O9P2Sr2Te (P-1, no. 2), electron transport by HSE06 + spin-orbit coupling => peak thermoelectric power factor per relaxation time at 300 K 7.0 ×10¹⁰ W/(m K² s), peak thermoelectric power factor per relaxation time at 600 K 12 ×10¹⁰ W/(m K² s), peak thermoelectric power factor per relaxation time at 900 K 15 ×10¹⁰ W/(m K² s)
Mg14MnO16Zn (Pmmm, no. 47) by r2SCAN+U => dE_g/dP 23.6 meV/GPa, calculated band gap volume deformation potential -3.95 eV, volume dependence of the magnetic moment, ∂ln m/∂ln V 0.05, bulk modulus (K) 167 GPa
amorphous Si66Al34 oxide by r2SCAN+rVV10 (remark: a learned potential made the glass) => mass density ρ_m 2.376 g/cm^3, elastic modulus 80.783 GPa, average cation coordination number 4.009, average distance between bonded atoms 1.667 Å, formation energy -2.992 eV atom⁻¹
Cl5La4Tc (C2/m, no. 12) by r2SCAN+rVV10 => mean atoms-in-molecules (AIM) basin volume for La 24.9 Å^3, mean atoms-in-molecules (AIM) basin volume for Tc 33.5 Å^3, mean atoms-in-molecules (AIM) basin volume for Cl 32.6 Å^3
TbRh3C (Pm-3m) by r2SCAN meta-GGA => unscreened Drude plasma energy 2.19 eV, energy of the lowest-lying plasmon 7.70 eV, solar absorptance of an opaque sample 48 %, T_vis of a 10 nm film 16 %, mean imaginary part of the interband dielectric function from 800 to 2500 nm 23
Hf3Rh2C2 (I4/mmm), (110) surface by r2SCAN meta-GGA => work function 4.07 eV
Au2Mg (Cmcm, no. 63) by r2SCAN meta-GGA => mean atomic volume 17.4 Å^3/atom
Ba2Ga3Ni4Si (P-4m2, no. 115) by r2SCAN meta-GGA => mean atoms-in-molecules (AIM) basin volume for Ba 26.3 Å^3, mean atoms-in-molecules (AIM) basin volume for Ni 17.8 Å^3, mean atoms-in-molecules (AIM) basin volume for Ga 19.2 Å^3, mean atoms-in-molecules (AIM) basin volume for Si 17.6 Å^3
AuHfPdSc (F-43m, no. 216) by r2SCAN meta-GGA => Re ε_r at 633 nm wavelength -5.1, Im(ε) at 633 nm 7.1
Ge3Sc10Te3 (P-62m, no. 189) by r2SCAN meta-GGA => plasma frequency 2.05 eV, Fermi-surface rms average of v_F 2.56 ×10⁵ m/s, λ × ρ_0 33.6 ×10⁻¹⁶ Ω m², ħω_p,min 1.79 eV, highest plasma frequency ω_p in any direction 2.51 eV, ρλ product along the best axis 24.5 ×10⁻¹⁶ Ω m²
Ba2IrMgO6 (Fm-3m, no. 225) by r2SCAN meta-GGA => phonon contribution to the Helmholtz free energy (T = 50 K) 59 meV atom⁻¹, phonon contribution to the Helmholtz free energy (T = 100 K) 57 meV atom⁻¹, phonon contribution to the Helmholtz free energy (T = 200 K) 46 meV atom⁻¹, phonon contribution to the Helmholtz free energy (T = 298 K) 27 meV atom⁻¹, phonon contribution to the Helmholtz free energy (T = 600 K) -68 meV atom⁻¹, phonon contribution to the Helmholtz free energy (T = 1000 K) -251 meV atom⁻¹
TiTaO4 (P-421m) by HSE06 hybrid DFT => calculated E_gap 2.08 eV